First-principles data

With PBEsol, we obtain for rhombohedral F₆InTl (R3̄) a bulk modulus B0 of 18 GPa.
With PBEsol, we obtain for TiCr5 (C2/m) a bulk modulus B0 of 242 GPa.
Calculations on elpasolite F₆KRb₂Sc with r2SCAN yield a bulk modulus B0 of 39 GPa.
With r2SCAN, we obtain for hexagonal Ag₃Pd₃Sc₂ (P6₃/mmc) a bulk modulus B0 of 129 GPa.
Calculations on orthorhombic CaMgN₂Rh₂ (Fmmm) with PBEsol yield a bulk modulus B0 of 129 GPa.
With r2SCAN, we obtain for orthorhombic AlZr₅ (Cmmm) a bulk modulus B0 of 98 GPa.
Calculations on rhombohedral AsGaGeO₂Y₂Zn (R3m) with r2SCAN+rVV10 yield a bulk modulus B0 of 97 GPa.
Calculations on rhombohedral CeOPZn (R3̄m) with r2SCAN yield a bulk modulus B0 of 97 GPa.
With r2SCAN, we obtain for trigonal Co₅Te₈ (P3̄m1) a bulk modulus B0 of 63 GPa.
With SevenNet-0 (machine-learned potential), we obtain for tetragonal HfN₂V (I4₁/amd) (remark: not the ground state) a bulk modulus B0 of 278 GPa.
Calculations on hexagonal GeN₂Y₃ (P6₃/mmc) with r2SCAN yield a bulk modulus B0 of 125 GPa.
Calculations on rhombohedral InSnTe (R3̄m) with r2SCAN+rVV10 yield a bulk modulus B0 of 27 GPa.
With PBEsol, we obtain for trigonal Ge₂Pb (P3̄m1) a bulk modulus B0 of 47 GPa.
Calculations on Ba3Bi2Te2S4 (R-3m) with r2SCAN+rVV10 yield a bulk modulus B0 of 37 GPa.
With r2SCAN, we obtain for Co2Pd5Pt2Sn (Cmmm) a bulk modulus B0 of 185 GPa.
With PBEsol, we obtain for HT-GePtTi a bulk modulus B0 of 190 GPa.